{"compound": "RbAg3Cd(CN)6", "space_group": "P312", "method": "r2SCAN shifted to the HSE06 gap", "absorption threshold for vertical transitions at α = 1 μm⁻¹ [eV]": 3.77, "computed absorption onset energy minus bandgap [eV]": 0.00, "absorption threshold for vertical transitions at α = 10 μm⁻¹ [eV]": 3.99, "direct contribution to the absorption coefficient at 589 nm [per μm]": 0.00, "maximum theoretical PV efficiency for a 0.5-micrometer-thick absorber (direct absorption only) [%]": 0.3}
{"compound": "LiCuAu2 intermetallic", "space_group": "P4/mmm, no. 123", "method": "r2SCAN", "density of electronic states at εF [per eV per atom]": 0.25}
{"compound": "P2O5", "space_group": "Fdd2, no. 43", "system": "hydrogen in an interstitial position (H_{i})", "method": "r2SCAN with HSE06 band edges", "transition level ε(−/+) measured from the VBM [eV]": 4.59, "transition level ε(−/+) measured down from the CBM [eV]": 3.03}
{"compound": "amorphous Ta18.6Bi10.9Ti2.6O67.9", "method": "r2SCAN+rVV10", "remark": "a learned potential made the glass", "Cahill minimum lattice thermal conductivity at 300 K [W/mK]": 0.64, "Cahill-Pohl minimum thermal conductivity at high temperature [W/mK]": 0.67, "longitudinal acoustic velocity [km/s]": 3.47, "transverse sound velocity [km/s]": 1.90}